r²SCAN gives AlZn₁₀Ca₂ in Pnnm an Al NQCC (absolute value) of 6.89 MHz and a highest Al NQR frequency of 2.06 MHz.
r2SCAN+U gives Ti₂CuO₅ in C2/c (temperature: 300, grain: 1) a relative weight of four-phonon processes in the scattering of heat-conducting phonons at 300 K (r2SCAN+U Boltzmann transport) of 7.8 % and a Λ_50 (r2SCAN+U phonon BTE, 300 K) of 17.3 nm.
r2SCAN+U+rVV10 predicts that Mn₂CaI₆ in P3̄1m has a m_e* (∥ ab) of 1.1 m0.
r²SCAN predicts that MnBa₂Se₂F₂ in P4̄m2 has a largest on-site spin moment (sphere-integrated) of 4.25 μB.
r2SCAN+rVV10 with HSE06 band edges gives a hafnium vacancy (V_Hf) in 1T-HfS₂ in P3̄m1 a PL FWHM (300 K, electron capture, initial charge -1) of 0.32 eV.
HSE gives UO2(OH)2 in Cmce a high-frequency dielectric constant of 3.49, a refraction index of 1.87, a linear birefringence of 0.042, a reflectance in the transparent region below the gap of 0.092 and an electronic polarizability volume of 7.95 Å³ per formula unit. Experiment gives UO2(OH)2 (β, Pbca) a refractive index of 1.78 (at 589 nm, greatest principal value).
HSE06 + spin-orbit coupling gives SnBa₂SbAs in P2₁/m an intrinsic thermopower along the most conductive direction at 300 K of -358 μV K⁻¹, an intrinsic thermopower along the most conductive direction at 600 K of -220 μV K⁻¹, an intrinsic thermopower along the most conductive direction at 900 K of -181 μV K⁻¹, a thermoelectric power of the undoped crystal along its second-best conducting axis at 300 K of -209 μV K⁻¹, a thermoelectric power of the undoped crystal along its second-best conducting axis at 600 K of -128 μV K⁻¹ and a thermoelectric power of the undoped crystal along its second-best conducting axis at 900 K of -94 μV K⁻¹.
GGA-PBEsol gives AuHf₂As₄ in P4̄m2 (fixed Hf₂CuAs₄ cell) a DOS within ~0.2 eV of E_F of 0.250 states/eV per atom.
r2SCAN+rVV10 with HSE06 band edges predicts that BaCu₂Se₂ (101)/GST (0001) has a conduction band offset of BaCu₂Se₂ with respect to Ge₂Sb₂Te₅ of 1.27 eV.
r²SCAN gives Ga₇Cs in R3̄m a single-crystal elastic constant C11 of 78.0 GPa, a single-crystal elastic constant C12 of 44.0 GPa, a single-crystal elastic constant C13 of 15.3 GPa, a single-crystal elastic constant C33 of 91.8 GPa, a single-crystal elastic constant C44 of 30.1 GPa and a single-crystal elastic constant C14 of -0.9 GPa.
Stillinger-Weber (force field) gives ordered Hg₀.₇₅Zn₀.₂₅S₀.₂₅Te₀.₇₅ in R3m ((112̄0) in-plane biaxial strain of +2.4%) a lowest zone-center optical phonon frequency (negative if imaginary) of 54.68 cm^-1.
r²SCAN predicts that AlHgLi₂F₈ in Cmmm has a splitting between the top valence band and the next same-spin band of 0.08 eV.
r²SCAN predicts that X1-Ho₂SiO₅ has a phonon free energy at 50 K of 75 meV atom⁻¹, a phonon free energy at 100 K of 73 meV atom⁻¹, a phonon free energy at 200 K of 64 meV atom⁻¹, a phonon free energy at 298 K of 48 meV atom⁻¹, a phonon free energy at 600 K of -36 meV atom⁻¹ and a phonon free energy at 1000 K of -202 meV atom⁻¹.
r2SCAN+U predicts that V₄MgO₁₀ in Pm has an E_above_hull of 60 meV atom⁻¹ and a mass density of 3.66 g/cc.
r2SCAN+rVV10 gives AcP in P63/mmc a volume per atom of 37.4 Å³ per atom.
HSE predicts that Al₅Rh₂Ru₃ in P2/m has a calculated band gap E_g of 0.00 eV.
r2SCAN+rVV10 predicts that Ca₃N in P6₃/mcm has an absorptive part of the interband relative permittivity at 0.5 eV of 11, an absorptive part of the interband relative permittivity at 0.75 eV of 15, an absorptive part of the interband relative permittivity at 1 eV of 22, an absorptive part of the interband relative permittivity at 1.25 eV of 6.6, an absorptive part of the interband relative permittivity at 1.5 eV of 3.0 and an absorptive part of the interband relative permittivity at 2 eV of 1.3.
r²SCAN predicts that GaNb₂C MAX phase in P6₃/mmc has a bulk modulus B_0 of 188 GPa.
r2SCAN + spin-orbit coupling gives BaC₄O₄ in I4/mcm a spin-orbit-induced spin splitting in the valence band of 0.00 meV, a valence-band spin-splitting strength α_v of 0.00 eV Å, a SOC-induced conduction-band spin splitting of 0.00 meV and a conduction-band spin-splitting constant α of 0.00 eV Å.
r2SCAN+rVV10 predicts that gallium(II) sulfide (0001) deposited on SmSI (0001) has a work of separation W_sep of 0.18 J m⁻², a d_min (film–substrate) of 3.68 Å and an interfacial dipole energy of 0.05 eV.
r²SCAN predicts that RhTlGeSeS₃ in R3̄ (elements: metals) has a ΔE for the lowest-energy site swap of two unlike atoms of 1.84 eV.
r2SCAN + spin-orbit coupling predicts that ScNiRhPt in Pmmm has a platinum orbital moment m_orb for S ∥ c of 0.048 μB and a m_orb(Pt) for M ∥ b of 0.035 μB.
r²SCAN gives Ca2GeAs2 in P21/c an E_above_hull of 56 meV atom⁻¹, a cohesive energy per atom of 3.74 eV per atom and a mass density of 4.12 g/cc.
r2SCAN+rVV10 gives Pu₄SrS₈ in C2/m a Pu 6d PDOS per atom integrated over occupied states of 2.1, a Pu 5f PDOS per atom integrated over occupied states of 5.1, a Pu 5f-band center vs. E_F (occupied states) of -1.49 eV, a S 3p PDOS per atom integrated over occupied states of 4.5 and a S 3p-band center vs. E_F (occupied states) of -2.78 eV.
the RPA on formation and cohesion (on r2SCAN's orbitals) gives SrBa₂TeO₆ in R3̄ a RPA atomization energy per atom of 4.82 eV per atom and a RPA energy of formation ΔE_f of -2.618 eV per atom.
MVS predicts that H₂Pb₂Se₂BrCl in Cm has an average electron effective mass of 0.68 m0.
r²SCAN gives HfRh8Sb2 in Immm a Sb 5p PDOS per atom integrated over occupied states of 3.2 and a Sb 5p-band center vs. E_F (occupied states) of -4.65 eV.
r2SCAN+rVV10 predicts that zinc silicon arsenide (110)/copper gallium diselenide (110) (remark: not checked against measurements) has a valence band offset of ZnSiAs₂ with respect to CuGaSe₂ of -0.09 eV and a conduction band offset of ZnSiAs₂ with respect to CuGaSe₂ of 0.66 eV.
r²SCAN predicts that Ir3RuSe8 in R-3 has a volume per atom of 18.3 Å³ per atom.
r²SCAN gives Ga₄AuRh₃La₂ in P4̄m2 (remark: elastically unstable) a single-crystal elastic constant C11 of 128 GPa, a single-crystal elastic constant C12 of 95.9 GPa, a single-crystal elastic constant C13 of 116 GPa, a single-crystal elastic constant C33 of 151 GPa, a single-crystal elastic constant C44 of 34.8 GPa and a single-crystal elastic constant C66 of -14.1 GPa.
r²SCAN predicts that a (010)-oriented Nb₂MgS₄ surface in Pnnm (terminated by a half layer of Mg over 2 S) has a calculated surface electronic gap of 0.00 eV.
HSE06 + spin-orbit coupling predicts that holes in CaTi4O9 in P4/n has a Seebeck coefficient S at T = 300 K and doping concentration 1e+18 cm⁻³ of 764 μV K⁻¹, a Seebeck coefficient S at T = 300 K and doping concentration 1e+19 cm⁻³ of 566 μV K⁻¹, a Seebeck coefficient S at T = 300 K and doping concentration 1e+20 cm⁻³ of 368 μV K⁻¹ and a Seebeck coefficient S at T = 300 K and doping concentration 1e+21 cm⁻³ of 175 μV K⁻¹.